Computed values

crystal, space group, case, functional, remark, result
Au2N4TeSe, "P1, No. 1", -, DFT (LDA), doubtful: it includes the strain energy of another functional's geometry, energy of formation 0.04 eV/atom
wurtzite ZnSe, P63mc, "Mn substituting for Zn, 1 in 18", DFT-PBEsol, -, net spin moment of the cell 5 μB; largest spin moment on one atom 4.185 μB
GeS2(001)/cubic C(111) stack, -, -, r2SCAN+rVV10, -, shortest distance across 1.81 Å
Fe3P, "I-4, No. 82", -, DFT (LDA), -, volume 10.2 Å³/atom
monolayer WSSe (S side down) on Sb(01-12), -, -, r2SCAN+rVV10 with HSE06 band edges, "this method failed a lab check: a barrier's change between two contacts, against spectra", electron barrier 0.369 eV; hole barrier 1.561 eV
FeIr2, C2/m, -, DFT (r2SCAN), -, volume 13.6 Å³/atom
Pd2Cd, C2/m, -, hybrid DFT (HSE06), -, bulk modulus 130 GPa
TaCoRhPd, Pmmm, -, DFT (r2SCAN), -, quadrupole coupling size (Co) 13.3 MHz; highest NQR line (Co) 2.70 MHz; field gradient Vzz (Rh) -3.90 ×10²¹ V/m²; field gradient's asymmetry (Rh) 0.12; field gradient Vzz (Pd) 3.27 ×10²¹ V/m²; field gradient's asymmetry (Pd) 0.48
C11H11NO2, "P2_1/m, No. 11", -, r2SCAN+rVV10 shifted to the HSE06 gap, -, refractive index at long wavelengths 1.76; electronic permittivity 3.10; refractive index at 589 nm 1.81; birefringence at long wavelengths 0.421; birefringence at 589 nm 0.496; Abbe number 20
HfZnMgO4, "Imma, No. 74", -, DFT (r2SCAN), -, rms displacement along one axis at 0 K (Mg) 0.050 Å; rms displacement along one axis at 0 K (Zn) 0.041 Å; rms displacement along one axis at 0 K (Hf) 0.029 Å; rms displacement along one axis at 0 K (O) 0.052 Å
RuMnTiSb, "F-43m, No. 216", -, DFT (r2SCAN), -, mean electron mass 0.61 m_e
Nb3In0.25Bi0.75, "Pm-3n, No. 223", random substitutional alloy, DFT (r2SCAN), -, volume 19.1 Å³/atom
Al3CuNb2, "P6_3/mmc, No. 194", "palladium dopant on a copper site, dopant: Pd, 25%", HISS, -, density of states within about 0.4 eV of the Fermi level 0.232 states/eV per atom
Pb2Br3F, "C2/m, No. 12", -, r2SCAN+rVV10, -, field gradient Vzz (F) -0.64 ×10²¹ V/m²; field gradient's asymmetry (F) 0.76
Ga2Ru, "Fddd, No. 70", -, r2SCAN + spin-orbit coupling, "The undoped crystal's own electrons and holes change the coefficient by 10 μV/K or more up to 10¹⁹ per cm³ at 600 K and up to 10¹⁹ at 900 K, and the second set's often at heavier doping and lower temperature too. Those values hang on the gap, and on giving electrons and holes the same relaxation time. HSE06 gives these bands a gap of 0.59 eV", undoped Seebeck coefficient with scattering by density of states (300 K) 422 μV/K; undoped Seebeck coefficient with scattering by density of states (600 K) 212 μV/K; undoped Seebeck coefficient with scattering by density of states (900 K) 151 μV/K
TcCePH, "P4/nmm, No. 129", -, DFT (r2SCAN), -, states at the Fermi level 0.69 per eV per atom
ZnSb4N6H18S7, "P-1, No. 2", -, r2SCAN+rVV10, -, elastic constant (C45) 0.5 GPa; elastic constant (C46) -1.6 GPa; elastic constant (C56) 0.8 GPa
Sn2NiPd3Sb6, "R-3, No. 148", (10-10) in-plane biaxial strain of +1%, vdW-DF-C09, -, density of states within about 0.4 eV of the Fermi level 0.433 states/eV per atom
Y2Mg3In3, Pmmm, -, DFT (r2SCAN), -, colour CIELAB (L*) 82; colour CIELAB (a*) -2; colour CIELAB (b*) 2; colour CIELAB (C*) 3
amorphous C37Si36H27 at 2.465 g/cm³, -, -, r2SCAN+rVV10, a learned potential made the glass, Young's modulus 211 GPa; mean bond length 1.898 Å; formation energy 0.0355 eV/atom; pressure -1.5 GPa
FeMgGe, "P4/nmm, No. 129", -, revTPSS, -, largest atomic moment 2.01 μB; magnetisation 0.49 T; size of the spin polarisation at Fermi level 29 %; lead of parallel spins over the best other order 19 meV per magnetic atom
Pd2La2O5, "P4_2/m, No. 84", -, r2SCAN shifted to the HSE06 gap, -, refractive index at long wavelengths 2.41; electronic permittivity 5.83; refractive index at 589 nm 2.55; birefringence at long wavelengths 0.207; birefringence at 589 nm 0.285; Abbe number 12
LiSrUBr6, P-31c, -, hybrid DFT (HSE06), -, sizes of the largest moments within atomic spheres (U) 2.79 μB
TiLaSb2, "P4/nmm, No. 129", -, r2SCAN+rVV10, -, plasma frequency 3.25 eV; rms Fermi velocity 6.72 ×10⁵ m/s; resistivity times mean free path 35.7 ×10⁻¹⁶ Ω m²; lowest plasma frequency 0.99 eV; highest plasma frequency 3.92 eV; resistivity times mean free path along best axis 24.8 ×10⁻¹⁶ Ω m²